Computed values

VLiRb2O4 [Cmc21, No. 36] by r2SCAN meta-GGA -> conventional cell volume 539.2 Å³, number of formula units Z 4
Fe2Pt [Fm-3m, No. 225] by MACE-MPA-0 (machine-learned potential) -> conventional cell volume (12 atoms) 199.0 Å³
Al3BP4 [P-4m2, No. 115] by GFN1-xTB (tight binding) -> conventional cell volume 152.2 Å³, number of atoms in the cell 8, volume per atom 19.02 Å³
PbSn [Pmna] by r2SCAN+rVV10 -> conventional cell volume 303.0 Å³, number of atoms in the cell 8, volume per atom 37.88 Å³
AgAl2Sr [P4/mmm, No. 123] by DFT (PBEsol) -> conventional cell volume (4 atoms) 85.18 Å³, volume per atom 21.30 Å³
RuCu2O5 [P2/m, No. 10] by r2SCAN meta-GGA -> conventional cell volume (32 atoms) 327.0 Å³
AmAgCs2Cl6 [Fm-3m, No. 225] by r2SCAN+rVV10 -> conventional cell volume (Z = 4) 1238 Å³
Ga3CrSr [P21/m, No. 11] by DFT (PBE) -> conventional cell volume 214.8 Å³, number of atoms in the cell 10
VTa2TiC2 [Pm, No. 6] by PET-MAD-S 1.6 (machine-learned potential) -> conventional cell volume 77.19 Å³, number of formula units Z 1, volume per atom 12.87 Å³
CrIn2AsTe3 [R3m, No. 160] by r2SCAN+rVV10 -> conventional cell volume (hexagonal axes) 626.6 Å³, number of atoms in the cell 21
CrBO4 [I-4] by BLYP -> conventional cell volume 165.8 Å³, number of atoms in the cell 12, volume per atom 13.81 Å³
LiCs3Si4 [Pnma, No. 62] by r2SCAN meta-GGA -> conventional cell volume (32 atoms) 1098 Å³, volume per atom 34.31 Å³
cubic dicalcium silicide by HSE06 hybrid DFT -> conventional cell volume 369.1 Å³, number of atoms in the cell 12
B20 AlPt [P213, No. 198] by SevenNet-0 (machine-learned potential) -> conventional cell volume 118.9 Å³, number of atoms in the cell 8
B1 aluminium phosphide by DFT (PBEsol) -> conventional cell volume 127.6 Å³, number of formula units Z 4, volume per atom 15.95 Å³
NiCs2Cl6 [Fm-3m, No. 225] by DFT (PBE) -> conventional cell volume (36 atoms) 1148 Å³, volume per atom 31.89 Å³
GaAl3P3As [Amm2, No. 38] by GFN1-xTB (tight binding) -> conventional cell volume 347.1 Å³, number of formula units Z 2
B4Al2N3P3 [C222] by r2SCAN meta-GGA -> conventional cell volume (24 atoms) 252.7 Å³
GaAl3Te2Se2 [Cm, No. 8] by HSE06+D3 -> conventional cell volume 452.6 Å³, number of formula units Z 2, volume per atom 28.29 Å³
Pb3Fe2V [Cmmm, No. 65] by DFT (PBEsol) -> conventional cell volume (Z = 2) 235.0 Å³, volume per atom 19.58 Å³
V2NbTa3C6 [P3m1, No. 156] by DFT (PBEsol) -> conventional cell volume 123.1 Å³, number of formula units Z 1, volume per atom 10.26 Å³
AuLiPd2Sc2 [Amm2, No. 38] by DFT (PBEsol) -> conventional cell volume 201.4 Å³, number of atoms in the cell 12
Ag4V2Ti [I4mm, No. 107] by r2SCAN meta-GGA -> conventional cell volume 233.9 Å³, number of formula units Z 2
PtRhIr2 [P4mm, No. 99] by PET-MAD-S 1.6 (machine-learned potential) -> conventional cell volume (Z = 1) 57.54 Å³, volume per atom 14.39 Å³